{"compound": "Mo2IrNiCu2Al2", "space_group": "P-4m2", "method": "r²SCAN", "density of states within about 0.2 eV of the Fermi level [states/eV per atom]": 0.870}